Calculated properties

We ran PET-OMAD-S (machine-learned potential) on SiTa (I$\bar{4}$m2) and found that its cell volume is 65.80 Å³ and its number of atoms in the cell is 4. When AuGa2 (Fm-3m) is calculated with DFT-LDA, the cell volume is 222.4 Å³ and the number of atoms in the cell is 12.